Task: estimate the r2SCAN + spin-orbit coupling result for conduction-band electrons in rhombohedral Ba3W2O9 (barium tungsten oxide) [R-3c, no. 167] (remark: The electrons are so heavy that they may hop rather than move in bands, which the calculation assumes).
Answer: Seebeck coefficient at 300 K and a carrier concentration of 1e+18 cm⁻³ -731 uV/K, Seebeck coefficient at 300 K and a carrier concentration of 1e+19 cm⁻³ -532 uV/K, Seebeck coefficient at 300 K and a carrier concentration of 1e+20 cm⁻³ -334 uV/K and Seebeck coefficient at 300 K and a carrier concentration of 1e+21 cm⁻³ -132 uV/K

Task: estimate the r²SCAN result for tetragonal Ta-Nb-Ni-Rh compound TaNbNiRh [P4mm, no. 99].
Answer: ΔH_f -0.33 eV atom⁻¹

Task: estimate the OFR2 result for monoclinic ZrHf2SeS5 [Cm, no. 8].
Answer: calculated band gap 1.00 eV

Q: What does r²SCAN give for cubic CdS [F-43m, no. 216]?
A: The average linear CTE at 1000 K is 4.9 10⁻⁶/K and the average linear CTE at 1300 K is 4.9 10⁻⁶/K.